First-principles data

melt-quenched amorphous Si0.6Sr0.24Ca0.16O1.6 / r²SCAN+rVV10 (remark: a learned potential made the glass) / harmonic heat capacity (500 K): 0.770 J/(g K) / harmonic heat capacity (600 K): 0.809 J/(g K)
Ni3Pt in No. 123 / r²SCAN / sizes of spin moments (with spin-orbit coupling, Ni): 0.83 μB / sizes of spin moments (with spin-orbit coupling, Pt): 0.28 μB / net spin moment (with spin-orbit coupling): 2.56 μB per formula unit
Ba2PdO3 in No. 71 / HSE06 + SOC / undoped conductivity over relaxation time (a, 900 K): 0.00012 ×10¹⁸ per Ω m s / undoped conductivity over relaxation time (b, 900 K): 0.0012 ×10¹⁸ per Ω m s / undoped conductivity over relaxation time (c, 900 K): 4.6e-05 ×10¹⁸ per Ω m s
Ba3Ga2Si3 in No. 63 / r²SCAN / states at the Fermi level per eV per atom of its element (Ba 5d): 0.57 / states at the Fermi level per eV per atom of its element (Ga 4s): 0.039 / states at the Fermi level per eV per atom of its element (Ga 4p): 0.31 / states at the Fermi level per eV per atom of its element (Si 3p): 0.39
Ce4IrBr5 in No. 12 / r²SCAN+U / states at the Fermi level per eV per atom of its element (Ce 5d): 0.28 / states at the Fermi level per eV per atom of its element (Ce 4f): 0.036 / states at the Fermi level per eV per atom of its element (Ir 5d): 0.023 / states at the Fermi level per eV per atom of its element (Br 4p): 0.010
HfSnGe2O7 in No. 5 / r²SCAN / distance to the next valence band: 1.68 eV
MoCoB in No. 140, random solid solution / r²SCAN / mixing energy: 120.4 meV/atom / interaction parameter: 0.723 eV per shared site / net spin moment: 0.40 μB/atom / density: 8.74 g/cm³ / volume above Vegard's law: 2.2 %
Ba3CrS5(10-10) surface in No. 193, top layer Ba, then S / r²SCAN / outer atoms move out from slab middle (Ba): -0.12 Å
MgCdZn2Se4 in Pmm2, neutral Se interstitial, 32-atom cell, from the pure elements / HSE / defect formation energy: 1.56 eV
Bi3Te2Se2 in No. 166 / r²SCAN, with independent particles / film's extinction coefficient k at 193 nm: 1.04 / film's refractive index n at 193 nm: 0.85
Sr2CoN2 in No. 139 / r²SCAN shifted to the HSE06 gap / refractive index at long wavelengths: 2.39 / electronic permittivity: 5.72 / refractive index at 589 nm: 2.61 / birefringence at long wavelengths: 0.286 / birefringence at 589 nm: 0.311 / onset of direct absorption at 1 per μm: 2.66 eV
Y2(SeO3)3 in P63/m / r²SCAN / gap slope with pressure: 9.2 meV/GPa / calculated gap slope with log volume: -0.10 eV / calculated least direct gap slope with log volume: -1.26 eV / hydrostatic bulk modulus: 10.6 GPa
MoIr5Al4 in No. 123 / r²SCAN (remark: metallic, and in good metals electrons carry most of the heat) / bulk over shear modulus: 1.75 / longitudinal sound speed: 5.78 km/s / transverse sound speed: 3.29 km/s / mean sound speed: 3.66 km/s / Debye temperature: 456 K / minimum lattice thermal conductivity: 1.2 W/(m K)
TaRh in P4/mmm / r²SCAN / density of states within about 0.2 eV of the Fermi level: 0.723 states/eV per atom / mean Fermi velocity: 6.412 10⁵ m/s / Drude plasma energy (mean over directions): 7.487 eV / Drude plasma energy (in the basal plane): 7.422 eV / Drude plasma energy (along c): 7.614 eV / resistivity times mean free path, ρλ (mean over directions): 6.305 10⁻¹⁶ Ω m²
CdSiAs0.214P1.786 in I-42d, random alloy / r²SCAN / energy of formation: -0.28 eV per atom
BaAu in Pnma, neutral Au vacancy, Au-rich / r²SCAN / unrelaxed formation energy: 1.61 eV
RhPd6Pt in No. 123 / r²SCAN (remark: metallic, and in good metals electrons carry most of the heat) / bulk over shear modulus: 2.88 / longitudinal sound speed: 4.71 km/s / transverse sound speed: 2.29 km/s / mean sound speed: 2.57 km/s / Debye temperature: 312 K / minimum lattice thermal conductivity: 0.85 W/(m K)
CaV3O6 in P21/c / r²SCAN+U / largest atomic moment: 1.52 μB / magnetisation: 0.54 T / lead of parallel spins over the best other order: 4 meV per magnetic atom
Zr2VPdN in No. 123 / r²SCAN / quadrupole coupling size (V): 14.0 MHz / highest NQR line (V): 3.00 MHz / field gradient Vzz (N): -0.89 ×10²¹ V/m² / field gradient's asymmetry (N): 0.00 / quadrupole coupling size (N): 0.442 MHz / highest NQR line (N): 0.331 MHz
melt-quenched amorphous Si0.56Al0.23B0.21O1.78 / r²SCAN with HSE06's shift (remark: a learned potential made the glass) / calculated Tauc gap: 7.12 eV / refractive index at 633 nm: 1.487
orthorhombic CsO(010) with a hexagonal AuSn(0001) overlayer / r²SCAN+rVV10 (remark: this method failed a lab check: work of separation) / work of separation: 0.85 J/m²
BOS in No. 1 / r²SCAN+rVV10 shifted to the HSE06 gap / calculated onset above band gap: 1.20 eV / onset of direct absorption at 10 per μm: 3.34 eV / direct absorption at 589 nm: 0.00 per μm / efficiency of an ideal solar cell 0.5 μm thick by direct absorption: 1.2 %
MgMn4S8 in No. 166 / r²SCAN / net moment: 0.33 μB per atom
Li2CuCo(PO4)2 in No. 11 / r²SCAN+U / field gradient Vzz (Cu): 20.5 ×10²¹ V/m² / field gradient's asymmetry (Cu): 0.52 / quadrupole coupling size (Cu): 109 MHz / highest NQR line (Cu): 56.9 MHz / field gradient Vzz (Co): 10.4 ×10²¹ V/m² / field gradient's asymmetry (Co): 0.51